DFT results

FeAsS (P21/c); DFT-PBEsol; unit-cell volume: 166.2 Å³; number of atoms in the cell: 12
VNbCN (R3m); DFT-PBEsol; volume of the conventional unit cell (hexagonal axes, 12 atoms): 117.4 Å³; volume per atom: 9.782 Å³
monoclinic Ti<sub>2</sub>IrS<sub>6</sub> (C2/m); r2SCAN+rVV10; cell volume V (18 atoms): 342.2 Å³
rhombohedral CdPtF<sub>6</sub> (R-3); SevenNet-l3i5 (machine-learned potential); cell volume V (hexagonal axes, 24 atoms): 358.9 Å³
cubic InN; SevenNet-l3i5 (machine-learned potential); cell volume: 129.5 Å³; number of formula units Z: 4
tetragonal YLuSb (P4/nmm); DFT-r2SCAN; volume of the unit cell (6 atoms): 163.3 Å³
monoclinic BiTa<sub>7</sub>V<sub>7</sub>ReO<sub>40</sub> (Cm); r2SCANh; unit cell volume (Z = 2): 1830 Å³
orthorhombic Sc<sub>2</sub>ZrCo (Cmcm); DFT-r2SCAN; conventional cell volume: 322.1 Å³; number of formula units Z: 4; volume per atom: 20.13 Å³
tetragonal YBi<sub>2</sub>O<sub>4</sub>I (P4/mmm); DFT-r2SCAN; cell volume V: 148.2 Å³; number of atoms in the cell: 8
BaSrMo2O6 (Fm-3m); DFT-r2SCAN; unit-cell volume: 520.4 Å³; number of formula units Z: 4
Mg2LaZnP3 (P63/mmc); CAM-B3LYP; unit cell volume: 318.9 Å³; number of formula units Z: 2; volume per atom: 22.78 Å³
cubic Ga<sub>3</sub>Pt (Pm-3n); DFT-PBEsol; volume of the conventional unit cell: 124.1 Å³; number of formula units Z: 2
orthorhombic Rb<sub>3</sub>PdVO<sub>4</sub> (Cmcm); PBE+U; unit cell volume: 731.5 Å³; number of formula units Z: 4
CrAs2 (P-6m2); BEEF-vdW; unit cell volume (Z = 1): 53.03 Å³
orthorhombic Sr<sub>3</sub>Pd<sub>2</sub>O<sub>5</sub> (Immm); r2SCAN+rVV10; unit cell volume (Z = 2): 289.6 Å³; volume per atom: 14.48 Å³
In3SiCP2N (Pm); DFT-r2SCAN; unit-cell volume: 146.7 Å³; number of atoms in the cell: 8
La2TeSO2 (Aem2); DFT-PBE; unit cell volume (Z = 4): 519.9 Å³
Sn3O4 (P42/mbc); DFT-r2SCAN; cell volume (Z = 4): 468.7 Å³
hexagonal CrAs (P6<sub>3</sub>/mmc); DFT-r2SCAN; cell volume V (Z = 2): 68.00 Å³
tetragonal CuGa<sub>3</sub>P<sub>2</sub>S<sub>2</sub> (P-4m2); DFT-PBEsol; volume of the conventional unit cell: 153.6 Å³; number of formula units Z: 1
Tl2Ga2Se3Te (P3m1); r2SCAN+D3(BJ); unit cell volume: 463.2 Å³; number of atoms in the cell: 16
Zn2SO4 (P2/c); MACE-MPA-0+D3(BJ) (machine-learned potential); unit cell volume: 201.2 Å³; number of formula units Z: 2; volume per atom: 14.37 Å³
tetragonal NbMoS (P4/nmm); r2SCAN+rVV10; cell volume: 98.76 Å³; number of atoms in the cell: 6; volume per atom: 16.46 Å³
TiV2W4Hg (P4/nmm); DFT-r2SCAN; unit cell volume: 252.8 Å³; number of atoms in the cell: 16; volume per atom: 15.80 Å³